First-principles data

Formula & Symmetry & System & Functional & Result \\
\hline
NbO(AsO4) & P4/n & at 600 K & DFT (r2SCAN) & phonon frequency below which 50% of the heat is carried for a grain size of 100 nm 90 cm-1; phonon frequency below which 90% of the heat is carried for a grain size of 100 nm 322 cm-1 \\
GaRuF6 & R-3, rhombohedral & (10-14)-oriented surface, F termination above F and GaRuF2 & DFT (r2SCAN) & surface energy γ 0.8 J m-2 \\
Cd3Mg4S6Se & R3m & - & PET-MAD-S 1.6 (machine-learned potential) & min. optical phonon freq. at Γ (imag. as negative) 26.19 cm-1 \\
VFe6Ni7 & P4/mmm, tetragonal & at 1.5 GPa & DFT (r2SCAN) & net spin moment 1.5 μB per atom \\